First-principles data

Task: estimate the SevenNet-l3i5+D3(BJ) (machine-learned potential) result for KLaNb2O6 (C2/m).
Answer: unit cell volume 360.1 Å³, number of atoms in the cell 20 and volume per atom 18.00 Å³

Q: What does r²SCAN+D3(BJ) give for ordered Hf0.5Zr0.5S2 (C2/m)?
A: The unit cell volume (24 atoms) is 538.5 Å³.

Task: estimate the r²SCAN+rVV10 result for C10H18Cl4CuN4 (P-1).
Answer: unit cell volume 783.7 Å³ and number of atoms in the cell 74

Task: estimate the PET-MAD-S 1.6 (machine-learned potential) result for ZrGe (Cmcm).
Answer: unit cell volume (Z = 4) 151.6 Å³

Q: What does DFT-r2SCAN give for K2C2O4·H2O (C2/c)?
A: The unit cell volume (Z = 4) is 557.0 Å³.

Task: estimate the SevenNet-l3i5 (machine-learned potential) result for Ga7P2As2Sb3 (R3m).
Answer: unit cell volume (hexagonal axes, Z = 3) 1051 Å³ and volume per atom 25.02 Å³

Task: estimate the r²SCAN+rVV10 result for Na2CrTe2 (C2/m).
Answer: unit cell volume 569.6 Å³ and number of formula units Z 4

Q: What does DFT-HSE06 give for Li4TiS4 (I-42m)?
A: The unit cell volume (18 atoms) is 369.4 Å³.

Task: estimate the DFT-HSE06 result for ordered CdSn0.5Si0.5As2 (I-42m).
Answer: unit cell volume 417.5 Å³, number of atoms in the cell 16 and volume per atom 26.09 Å³

Q: What does DFT-r2SCAN give for Ag3VSe4 (P-43m)?
A: The unit cell volume is 233.9 Å³ and the number of formula units Z is 1.

Q: What does DFT-r2SCAN give for YCuGe3 (P2/m)?
A: The unit cell volume is 187.4 Å³ and the number of atoms in the cell is 10.

Q: What does PET-OMAD-S (machine-learned potential) give for Zn4C4PN7 (P1)?
A: The unit cell volume is 224.5 Å³ and the number of atoms in the cell is 16.